First-principles data

half-Heusler ErPdBi by rVV10 -> shear modulus (isotropic average) 34.3 GPa, aggregate Young's modulus 90.0 GPa, orientation-averaged Poisson's ratio 0.312, elastic stiffness c11 121 GPa, elastic stiffness c12 59.0 GPa, elastic stiffness c13 59.0 GPa [measured: Young's modulus = 110 GPa (half-Heusler, polycrystal, spark plasma sintered, PEM)]